formula; symmetry; system; theory; remark; result; lab value
monoclinic niobium fluoride NbF5; C2/m; -; BEEF-vdW; -; formation energy from the elements -3.2 eV atom⁻¹; formation enthalpy = -1813.8 kJ/mol (298 K)
monoclinic cobalt titanium vanadium oxide CoTiV4O12; C2; -; r²SCAN+U; -; "Curie transition temperature 13 K; mean-field transition temperature TMF 19 K; TCW -5.8 K; energy width of the spin-wave spectrum 15 meV; spin-wave stiffness coefficient 86 meV Å²; exchange stiffness constant 0.14 pJ/m"; -
1L-SnO supported on Ni (111); -; -; r²SCAN+rVV10 with HSE06 band edges; this method failed a lab check: a barrier's change between two contacts, against spectra; "electron barrier height 1.68 eV; hole barrier height 2.31 eV"; -
hexagonal titanium silicide Ti3Si; P6_3/mmc; (10-10)-oriented surface; DFT (r2SCAN); -; specific surface energy 2.0 J/m2; -
AlN; Fm-3m; P on N's site, in the growth that favours it most; r²SCAN with HSE06 band edges; -; "E_form at the VBM (q = 0) 5.63 eV; E_form at the VBM (q = -1) 11.74 eV; E_form at the VBM (q = -2) 18.17 eV"; -
tetragonal intermetallic Ca4MgAu5; P4/mmm; -; DFT (r2SCAN); -; "ratio of absorption cross-section to particle volume for a small sphere suspended in water at wavelengths of 400 to 700 nm 36 μm²/μm³; ratio of absorption cross-section to particle volume for a small sphere suspended in water at wavelengths of 700 to 1350 nm 5.1 μm²/μm³"; -
MnGaGe; P4/nmm; -; DFT-LDA; -; "near-Fermi-level density of states (DOS, window half-width ≈ 0.2 eV) 0.718 states/eV per atom; spin polarisation in the vicinity of the Fermi level -16.86 %; highest spin magnetic moment among all atomic sites 2.105 μ_B"; ordered moment = 1.66 μB (Cu2Sb type, for Mn, M(I) site)
Mn4Se5S; C2/m; -; DFT (r2SCAN); -; "44 component of the elastic stiffness tensor in Voigt notation 26.8 GPa; 55 component of the elastic stiffness tensor in Voigt notation 15.9 GPa; 66 component of the elastic stiffness tensor in Voigt notation 28.1 GPa; 15 component of the elastic stiffness tensor in Voigt notation -2.2 GPa; 25 component of the elastic stiffness tensor in Voigt notation -3.1 GPa; 35 component of the elastic stiffness tensor in Voigt notation -6.7 GPa"; -